Simulation summary

We ran r2SCAN meta-GGA on Mg2Ag3Zn3 (space group Pmmm) and found that its real permittivity ε′ at 633 nm is -24 and its ε″(633 nm) is 20.
We ran r2SCAN meta-GGA on MgNi2Sn (space group No. 194) and found that its real permittivity ε′ at 633 nm is 2.7 and its ε″(633 nm) is 8.7.
When Ca3Ga4Ge2 (space group No. 189) is calculated with r2SCAN meta-GGA, the real permittivity ε′ at 633 nm is 3.8 and the ε″(633 nm) is 33.
When La3Zn2In (space group No. 123) is calculated with r2SCAN meta-GGA, the real permittivity ε′ at 633 nm is -2.6 and the ε″(633 nm) is 22.